Calculated properties

tetragonal In<sub>5</sub>Y<sub>4</sub>Sr (P4/mmm), (101) surface plane, d<sub>slab</sub> = 11.1 Å by r2SCAN+SOC => electron work function 3.34 eV